- amorphous C (ρ = 3.534 g/cm³): r2SCAN+rVV10 (remark: a learned potential made the glass) modulus of elasticity 1070 GPa, mean coordination number (MCN) 3.97, mean nearest-neighbour bond distance 1.522 Å, formation energy per atom 0.562 eV per atom, pressure P 24 GPa